DFT results

Task: estimate the r2SCAN shifted to the HSE06 gap result for Ca2BiInO6 (space group R-3).
Answer: RI at 589 nm (polarization ⊥ c) 2.20 and refractive index at 589 nm for light polarized along c 2.24